MgY$_3$C in Pm-3m | DFT-PBEsol | cell volume V (5 atoms) 119.7 Å³
Nb$_2$Co$_3$Ir$_3$ in Pm | DFT (r2SCAN) | cell volume V (8 atoms) 109.7 Å³